According to TM, Sc2TiInO in P4/mmm has a unit cell volume (5 atoms) of 82.67 Å³.

According to r²SCAN+D4, (PSCl3)(SCl3)(PCl6) in No. 143 has a unit cell volume of 436.8 Å³ and a number of atoms in the cell of 16.

According to PET-OMat-S (machine-learned potential), Nb2AgC in No. 194 has a unit cell volume (8 atoms) of 123.6 Å³ and a volume per atom of 15.45 Å³.

According to HSE06 hybrid DFT, ZnLaRu2Ge2 in No. 99 has a unit cell volume of 115.4 Å³ and a number of atoms in the cell of 6.